double perovskite strontium magnesium molybdate (I4/m), oxygen-site vacancy (V(O)), Wyckoff position 8h (0.22, 0.29, 0) by r2SCAN with HSE06 band edges (remark: further charges may be stable) → (2+/+) charge transition level above the VBM 2.56 eV, (2+/+) charge transition level below the CBM 0.98 eV
Rb2Li14Pb3O14 (Immm), lead-site vacancy (V(Pb)), most favourable growth environment for this defect, position 4i, (x, y, z) = (0, 0, 0.23) by r2SCAN with HSE06 band edges → defect formation energy of the +3 charge state for EF at the valence band edge 3.09 eV, defect formation energy of the +2 charge state for EF at the valence band edge 3.16 eV, defect formation energy of the +1 charge state for EF at the valence band edge 4.14 eV, defect formation energy of the 0 charge state for EF at the valence band edge 5.49 eV, defect formation energy of the -1 charge state for EF at the valence band edge 7.39 eV, defect formation energy of the -2 charge state for EF at the valence band edge 9.54 eV
melt-quenched amorphous HfO2, silver in an interstitial position (Ag(i)) by DFT-HSE06 (remark: this method missed its lab check; a learned potential made the glass) → standard deviation of the vertical +2 → +1 trap level above the valence band edge, taken over sites 0.19 eV, standard deviation of the vertical 0 → +1 trap level above the valence band edge, taken over sites 0.30 eV, standard deviation of the vertical 0 → -1 trap level above the valence band edge, taken over sites 0.36 eV, standard deviation of the vertical -1 → 0 trap level above the valence band edge, taken over sites 0.26 eV
Li2SnN2 (P-3m1) by DFT-r2SCAN → calculated minimum vertical gap between the valence and conduction bands 2.78 eV, calculated band gap with SOC 2.55 eV
Hf4RhCu3 (Pmmm) by DFT-r2SCAN → total DOS at the Fermi energy calculated with SOC 0.84 per eV per atom, spin-orbit-corrected cohesive energy E_coh 5.44 eV atom⁻¹
Sr4Ti3NbO12 (Im-3m) by r2SCAN+U → formation energy per atom -3.40 eV atom⁻¹
Ba2FeSbO6 (Fm-3m) by r2SCAN+U and HSE06 → vibrational frequency with the highest IR intensity 230 cm^-1, intensity of the strongest infrared line 5257 km/mol, total infrared absorption intensity 10211 km/mol, ωLO,max 679 cm^-1
Rb2PtI2Cl4 (I4/mmm) by r2SCAN+rVV10 → mean Bader charge on rubidium atoms 0.87 e, mean Bader charge on platinum atoms 0.75 e, mean Bader charge on iodine atoms -0.23 e, mean Bader charge on chlorine atoms -0.51 e
Sr3CaLi2 (P4/mmm) by DFT-HSE06 → formation energy per atom 0.02 eV atom⁻¹
Ni6SiSb (P4/mmm) by PET-OMat-S (machine-learned potential) → lowest zone-center optical phonon frequency (negative if imaginary) 115.4 cm^-1
molybdenum sulfide selenide (P-3m1) by r2SCAN+rVV10 shifted to the HSE06 gap → ordinary refractive index at 589 nm 4.93, index of refraction along c at a wavelength of 589 nm 3.29
lanthanum fluoride selenide (P-6m2) by DFT-r2SCAN → refractive index n⊥ for polarisation normal to c 2.376, nc 2.475
TaRuAs (F-43m), nitrogen-on-arsenic substitution (N(As)) by r2SCAN with HSE06 band edges (remark: further charges may be stable) → (2−/3−) charge transition level above the VBM 1.14 eV, (2−/3−) charge transition level below the CBM 0.19 eV, (3−/4−) charge transition level above the VBM 1.20 eV, (3−/4−) charge transition level below the CBM 0.13 eV
HfPd9Zn2 (P4/mmm), indium-on-palladium substitution (In(Pd)) (site 2 of 4), 1 of 36 replaced by DFT-HSE06 (remark: doubtful: it includes the strain energy of another functional's geometry) → substitution energy E_sub -1.98 eV
Sr2Cu3O5 (Cmmm), neutral strontium-site vacancy (V(Sr)), μ_Sr at the Sr-rich limit by DFT-r2SCAN → E_f 7.35 eV
spinel zinc indate by an optimally tuned hybrid (PBE-based, with a spin-orbit correction) → calculated Eg,dir − Eg,fund (OT hybrid functional) 0.02 eV
Ba3CrZr2O9 (C2/m) by r2SCAN+U → hole effective mass along [10−1] 4.0 m_0, b-axis hole mass mh,b 4.7 m_0, hole effective mass at 19° from [101] 12 m_0
Sc3PbB (Pm-3m) by DFT-r2SCAN → shear elastic modulus 72.2 GPa, tensile modulus 168 GPa, Poisson's ratio ν 0.17, density 5.75 g/cm3, incompressibility K 84.3 GPa, A^U 0.09
Cu2HgGeTe2Se2 (Fmm2) by r2SCAN+rVV10 → product of resistivity and electron mean free path along the least favourable axis 671 ×10⁻¹⁶ Ω m²
zirconium titanate (P2/c), hydrogen in an interstitial position (H(i)), in the growth limit that most favours this defect by r2SCAN with HSE06 band edges → defect formation energy of the +1 charge state for EF at the valence band edge -2.05 eV, defect formation energy of the -1 charge state for EF at the valence band edge 5.97 eV
(C4H10N2)(C6H6O2) (P-1) by r2SCAN and r2SCAN+rVV10 → ωLO,max 3445 cm^-1
mullite-type Bi2Ga2Al2O9 by r2SCAN+U → shear elastic modulus 66 GPa, tensile modulus 166 GPa
Hg2ReBr8 (C2/m) by DFT-HSE06 → calculated minimum vertical gap between the valence and conduction bands 2.19 eV
chalcopyrite cadmium tin arsenide, +1% uniaxial deformation along [110] by DFT-r2SCAN (remark: without LO-TO splitting) → highest optical phonon frequency at Γ 225 cm^-1